First-principles data

Formula  Symmetry  Method  Remark  Result
Mn2CoGe  P4/mmm, no. 123  HSE03  doubtful: it relaxed to a cell whose proportions differ from the given one's by over 8%  unit cell volume (4 atoms) 59.49 Å³; volume per atom 14.87 Å³
In3GaAs4  P3m1, no. 156  PBEsol  -  volume of the unit cell 214.5 Å³; number of formula units Z 1; volume per atom 26.81 Å³
NaLiNiH4  Pmmm, no. 47  r2SCAN  -  unit cell volume 68.67 Å³; number of atoms in the cell 7; volume per atom 9.810 Å³
Ga2PAs  P3m1, no. 156  PBE+D3  -  volume of the unit cell 88.66 Å³; number of formula units Z 1
Co2Be7Si2  P3m1, no. 156  r2SCAN  -  volume of the conventional unit cell (Z = 1) 95.70 Å³
vanadia  Pmmn, no. 59  HSE06  -  unit-cell volume (14 atoms) 193.5 Å³
Cs2TiWCl6  P-3m1, no. 164  PBEsol  -  cell volume (10 atoms) 257.9 Å³
rhombohedral potassium niobium oxide  R3m, no. 160  r2SCAN  -  conventional cell volume (hexagonal axes, Z = 3) 195.2 Å³; volume per atom 13.01 Å³
V2OsO6  P4_2/mnm, no. 136  PBE+U  -  unit-cell volume (18 atoms) 192.4 Å³
CaCo3Cu5  P3m1  r2SCAN  -  unit cell volume (Z = 8) 963.4 Å³; volume per atom 13.38 Å³
Ti2MoAl5  Pmm2  PBEsol  -  volume of the unit cell (8 atoms) 122.8 Å³
Al2SiO5  Pnnm, no. 58  r2SCAN  -  cell volume V 341.4 Å³; number of atoms in the cell 32; volume per atom 10.67 Å³